Simulation summary

Task: estimate the r2SCAN result for B2CS (I-42d, No. 122).
Answer: electron Frohlich coupling 0.163, electron polaron binding 19 meV, electron polaron mass 0.39 m_e, hole Frohlich coupling 0.161, hole polaron binding 19 meV and hole polaron mass 0.40 m_e

Task: estimate the r²SCAN+rVV10 result for MgYCsS3 (Cmcm, No. 63).
Answer: electron mass (along c) 0.53 m_e, electron mass (along a) 0.59 m_e and electron mass (along b) 13 m_e

Q: What does r2SCAN give for GaRh6Mo (P4/mmm, No. 123)?
A: The plasma frequency is 4.76 eV, the rms Fermi velocity is 4.19 ×10⁵ m/s, the resistivity times mean free path is 10.0 ×10⁻¹⁶ Ω m², the lowest plasma frequency is 3.82 eV, the highest plasma frequency is 5.17 eV and the resistivity times mean free path along best axis is 8.44 ×10⁻¹⁶ Ω m².

Q: What does r2SCAN give for the (001) facet of Gd2OSe2 (Pnma, No. 62) (Se termination above Gd, Gd, O, Se and Se, from the bulk band edges)?
A: The surface ionization energy is 6.13 eV.

Q: What does r²SCAN+rVV10 give for cubic antiperovskite Sr3AsN?
A: The volume is 26.0 Å³ per atom.

Q: What does r2SCAN give for Hf5ScN5 (C2/m, No. 12)?
A: The plasma frequency is 4.10 eV, the rms Fermi velocity is 4.76 ×10⁵ m/s, the resistivity times mean free path is 16.2 ×10⁻¹⁶ Ω m², the lowest plasma frequency is 3.82 eV, the highest plasma frequency is 4.40 eV and the resistivity times mean free path along best axis is 14.7 ×10⁻¹⁶ Ω m².

Q: What does r2SCAN give for MgHfPd2Cu2Al2 (P-4m2)?
A: The nearest neighbours (Cu–Al) is 2.68 Å, the nearest neighbours (Hf–Pd) is 2.68 Å, the nearest neighbours (Mg–Cu) is 2.68 Å and the nearest neighbours (Pd–Al) is 2.68 Å.

Q: What does r2SCAN give for CuMgCa3 (P2_1/m, No. 11)?
A: The plasma frequency is 3.62 eV, the rms Fermi velocity is 4.43 ×10⁵ m/s, the resistivity times mean free path is 17.9 ×10⁻¹⁶ Ω m², the lowest plasma frequency is 3.00 eV, the highest plasma frequency is 4.15 eV and the resistivity times mean free path along best axis is 14.6 ×10⁻¹⁶ Ω m².